compound, space group, functional, result
SrCaAu₂Zn₂, P-3m1, r²SCAN, mean Bader charge on strontium atoms 1.42 e; mean Bader charge on calcium atoms 1.42 e; mean Bader charge on gold atoms -1.35 e; mean Bader charge on zinc atoms -0.07 e
K₂Am₂Ti₃O₁₀, Fmm2, r²SCAN, convex hull distance ΔE_hull 13 meV per atom; cohesion energy 5.98 eV/atom; crystal density 6.54 g/cm3; heat of formation with spin-orbit effects included -3.120 eV/atom